{"compound": "hexagonal SiO2", "space_group": "P6322", "system": "Te substitutional on Si (Te_{Si}), 1 in 12", "method": "HSEsol", "calculated width of the largest electronic gap close to EF [eV]": 4.987, "calculated highest occupied to lowest unoccupied eigenvalue gap [eV]": 4.987, "experimental value": "undoped SiO2 (phase not stated): band gap = 9.0 eV (300 K)"}